First-principles data

According to r2SCAN+rVV10, KAuTe (P6_3/mmc, no. 194) has a dNN(Au–Te) of 2.71 Å and a dNN(K–Au) of 3.61 Å.
At the r2SCAN+U level, Ca2MnTaO6 (P2_1/c, no. 14) shows a dNN(Mn–O) of 1.90 Å, a dNN(Ta–O) of 1.97 Å and a dNN(Ca–O) of 2.34 Å.
According to r2SCAN+rVV10, KNa2BiCl6 (R3) has a dNN(Bi–Cl) of 2.70 Å, a dNN(Na–Cl) of 2.74 Å and a dNN(K–Cl) of 3.03 Å.
At the r2SCAN level, Y7CuS5 (Cmcm) shows a dNN(Y–S) of 2.70 Å and a dNN(Y–Cu) of 2.89 Å.
At the r2SCAN level, Ba2Pt6AsP (R-3m, no. 166) shows a dNN(Pt–P) of 2.35 Å, a dNN(Pt–As) of 2.52 Å and a dNN(Ba–Pt) of 3.34 Å.
At the r2SCAN+rVV10 level, C8H3BrS3 (P21/c) shows a dNN(C–H) of 1.08 Å, a shortest C–C distance of 1.36 Å, a dNN(C–S) of 1.71 Å and a dNN(C–Br) of 1.89 Å.
At the r2SCAN level, Mn9Co7 (Pm-3m, no. 221) shows a dNN(Mn–Co) of 2.44 Å and a shortest Mn–Mn distance of 2.53 Å.
At the r2SCAN level, Sc2ZnAl9 (P4/mmm, no. 123) shows a shortest Al–Al distance of 2.83 Å, a dNN(Zn–Al) of 2.83 Å and a dNN(Sc–Al) of 2.86 Å.
According to r2SCAN+rVV10, EuHgBr2 (R-3m, no. 166) has a dNN(Eu–Br) of 3.00 Å and a dNN(Hg–Br) of 3.82 Å.
According to r2SCAN, Ba3Pd2Ag3 (Cmcm, no. 63) has a dNN(Pd–Ag) of 2.74 Å and a dNN(Ba–Pd) of 3.34 Å.
According to r2SCAN, AgAlS2 (Pna2_1, no. 33) has a dNN(Al–S) of 2.25 Å and a dNN(Ag–S) of 2.54 Å.
At the r2SCAN level, Sr5Si3H (I4/mcm, no. 140) shows a shortest Si–Si distance of 2.40 Å, a dNN(Sr–H) of 2.50 Å and a dNN(Sr–Si) of 3.27 Å.
At the r2SCAN level, V23C6 (Fm-3m, no. 225) shows a dNN(V–C) of 2.16 Å and a shortest V–V distance of 2.42 Å.
At the r2SCAN level, La4MgRu2 (P1) shows a dNN(La–Ru) of 2.55 Å and a dNN(Mg–Ru) of 2.69 Å.
According to r2SCAN, Ag6SnBi (P-6m2) has a shortest Ag–Ag distance of 2.88 Å, a dNN(Ag–Sn) of 3.02 Å and a dNN(Ag–Bi) of 3.06 Å.
At the r2SCAN+rVV10 level, PbSe2 (Pa-3) shows a shortest Se–Se distance of 2.37 Å and a dNN(Pb–Se) of 3.06 Å.
According to r2SCAN, AgSc(SO4)2 (C2/m) has a dNN(S–O) of 1.45 Å, a dNN(Sc–O) of 2.05 Å and a dNN(Ag–O) of 2.33 Å.
According to r2SCAN, Sc2Ir5GeSi2 (P4/mbm, no. 127) has a dNN(Ir–Si) of 2.39 Å, a dNN(Sc–Si) of 2.65 Å and a dNN(Ir–Ge) of 2.68 Å.
At the r2SCAN level, V6NiRu (Pm-3, no. 200) shows a shortest V–V distance of 2.33 Å, a dNN(V–Ni) of 2.62 Å and a dNN(V–Ru) of 2.63 Å.
According to r2SCAN, LaFeGe (P4/nmm, no. 129) has a dNN(Fe–Ge) of 2.52 Å and a dNN(La–Fe) of 3.10 Å.
According to r2SCAN, NiInSb (F-43m, no. 216) has a dNN(Ni–In) of 2.69 Å and a dNN(Ni–Sb) of 2.69 Å.
According to r2SCAN, Hf3MoZn2 (Cmmm, no. 65) has a dNN(Hf–Mo) of 2.81 Å and a dNN(Hf–Zn) of 2.85 Å.
According to r2SCAN, SrAuAl4Ge2 (R-3m, no. 166) has a dNN(Al–Ge) of 2.58 Å, a dNN(Au–Al) of 2.59 Å and a dNN(Sr–Ge) of 3.18 Å.
According to r2SCAN, Y3NiIr2Al3 (P-62m, no. 189) has a dNN(Ni–Al) of 2.59 Å, a dNN(Ir–Al) of 2.71 Å and a dNN(Y–Ni) of 2.82 Å.
At the r2SCAN level, Na3VO3Se (R3c, no. 161) shows a dNN(V–O) of 1.69 Å, a dNN(V–Se) of 2.36 Å and a dNN(Na–O) of 2.40 Å.
According to r2SCAN, Sr3Pd2Au2Ge4 (Immm, no. 71) has a shortest Ge–Ge distance of 2.45 Å, a dNN(Pd–Ge) of 2.46 Å, a dNN(Au–Ge) of 2.63 Å, a dNN(Sr–Pd) of 3.28 Å and a dNN(Sr–Ge) of 3.32 Å.
At the r2SCAN+rVV10 level, CsHfPS5 (P-1) shows a dNN(P–S) of 1.97 Å, a dNN(Hf–S) of 2.43 Å and a dNN(Cs–S) of 3.50 Å.
According to r2SCAN, Sc2Rh3Al9 (C2/c, no. 15) has a dNN(Rh–Al) of 2.48 Å and a dNN(Sc–Al) of 2.93 Å.
According to r2SCAN, La2MgNi4Ge3 (P-4m2, no. 115) has a dNN(Ni–Ge) of 2.39 Å, a dNN(Mg–Ni) of 2.50 Å and a dNN(La–Ni) of 3.18 Å.
At the r2SCAN level, Heusler ScPd2Sn (Fm-3m, no. 225) shows a dNN(Pd–Sn) of 2.83 Å and a dNN(Sc–Pd) of 2.83 Å.
According to r2SCAN+rVV10, C12H15N7O2 (P2_1/m, no. 11) has a dNN(H–N) of 1.01 Å, a dNN(C–H) of 1.08 Å, a dNN(C–O) of 1.23 Å, a dNN(C–N) of 1.32 Å and a shortest C–C distance of 1.36 Å.
At the r2SCAN level, LaRhGa4 (Pmma) shows a dNN(Rh–Ga) of 2.36 Å and a dNN(La–Rh) of 3.06 Å.